First-principles data

1. In2GeSb2 (space group C2/m, no. 12): r²SCAN+rVV10 unit cell volume 543.2 Å³, number of formula units Z 4
2. Au (space group I4/mmm): EAM (force field) unit cell volume (2 atoms) 34.45 Å³
3. PbSi4C3Ge2 (space group Cm, no. 8): r²SCAN+rVV10 unit cell volume 304.3 Å³, number of formula units Z 2, volume per atom 15.22 Å³
4. Bi2AlO5 (space group P1): r²SCAN+rVV10 unit cell volume 414.4 Å³, number of atoms in the cell 32, volume per atom 12.95 Å³
5. Zr4CoPd (space group P4/mcc): PBEsol unit cell volume 223.0 Å³, number of atoms in the cell 12
6. InAlTe2 (space group Cm): LDA unit cell volume (16 atoms) 469.9 Å³, volume per atom 29.37 Å³
7. ordered Hg0.25Zn0.75S0.75Se0.25 (space group R3m, no. 160): Stillinger-Weber (force field) unit cell volume (hexagonal axes, 24 atoms) 523.0 Å³
8. Ti4PtGa (space group I422, no. 97): PET-OMAD-S (machine-learned potential) unit cell volume 194.7 Å³, number of formula units Z 2, volume per atom 16.23 Å³
9. IrAsTe (space group Pmn2_1, no. 31): r²SCAN+D4 unit cell volume 122.8 Å³, number of atoms in the cell 6, volume per atom 20.46 Å³
10. ordered In0.5Ga0.5BiO4 (space group P-1, no. 2): r2SCAN unit cell volume (12 atoms) 151.8 Å³
11. perovskite CrPuO3: r²SCAN+U unit cell volume (Z = 4) 229.2 Å³, volume per atom 11.46 Å³
12. VNi2Si2 (space group I4/mmm): HSE06 unit cell volume 121.8 Å³, number of formula units Z 2